First-principles data

When PrP5O14 [P21/c] is calculated with r2SCAN meta-GGA, the n(Pr 5d) per atom summed over filled states is 1.0, the barycentre of the filled part of the Pr 5d band referenced to the valence band edge E_v is -3.59 eV, the n(P 3p) per atom summed over filled states is 1.1, the barycentre of the filled part of the P 3p band referenced to the valence band edge E_v is -5.89 eV, the n(O 2p) per atom summed over filled states is 4.9 and the barycentre of the filled part of the O 2p band referenced to the valence band edge E_v is -2.97 eV.

We ran r2SCAN meta-GGA on LaIrPH [P4/nmm] and found that its n(P 3p) per atom summed over filled states is 3.4, its occupied P 3p band centre relative to E_F is -5.23 eV, its n(H 1s) per atom summed over filled states is 1.2 and its occupied H 1s band centre relative to E_F is -4.30 eV.

We ran r2SCAN meta-GGA on Ni₂PtSb₆ [P-31m] and found that its n(Ni 3d) per atom summed over filled states is 8.9, its occupied Ni 3d band centre relative to E_F is -2.67 eV, its n(Pt 5d) per atom summed over filled states is 9.0, its occupied Pt 5d band centre relative to E_F is -4.09 eV, its n(Sb 5s) per atom summed over filled states is 1.8 and its occupied Sb 5s band centre relative to E_F is -9.53 eV.

When PdAu6Al [Amm2] is calculated with r2SCAN meta-GGA, the n(Pd 4d) per atom summed over filled states is 9.4, the occupied Pd 4d band centre relative to E_F is -2.92 eV, the n(Au 5d) per atom summed over filled states is 9.7, the occupied Au 5d band centre relative to E_F is -4.64 eV, the n(Al 3p) per atom summed over filled states is 2.3 and the occupied Al 3p band centre relative to E_F is -4.68 eV.

When CrAl₂ [Pnma] is calculated with r2SCAN meta-GGA, the n(Cr 3d) per atom summed over filled states is 5.2, the occupied Cr 3d band centre relative to E_F is -1.97 eV, the n(Al 3p) per atom summed over filled states is 2.2 and the occupied Al 3p band centre relative to E_F is -3.94 eV.

We ran r2SCAN meta-GGA on NbPdSi [P2₁/m] and found that its n(Nb 4d) per atom summed over filled states is 4.3, its occupied Nb 4d band centre relative to E_F is -2.58 eV, its n(Pd 4d) per atom summed over filled states is 9.2, its occupied Pd 4d band centre relative to E_F is -4.46 eV, its n(Si 3p) per atom summed over filled states is 2.9 and its occupied Si 3p band centre relative to E_F is -4.05 eV.

We ran r2SCAN meta-GGA on BaNi₂Zn₃ [Cmcm] and found that its n(Ba 5p) per atom summed over filled states is 6.0, its occupied Ba 5p band centre relative to E_F is -13.95 eV, its n(Ni 3d) per atom summed over filled states is 9.1, its occupied Ni 3d band centre relative to E_F is -1.64 eV, its n(Zn 3d) per atom summed over filled states is 10 and its occupied Zn 3d band centre relative to E_F is -7.33 eV.

When Zr₃Fe₂In₃ [P-62m] is calculated with r2SCAN meta-GGA, the n(In 5p) per atom summed over filled states is 2.3 and the occupied In 5p band centre relative to E_F is -2.83 eV.